* Sr₂ScTaO₆ (strontium scandium tantalum oxide) [#123]: SevenNet-0 (machine-learned potential) cell volume (10 atoms) 136.6 Å³
* NaAuH2 [R-3m]: PBEsol+D3 cell volume (hexagonal axes, 12 atoms) 160.5 Å³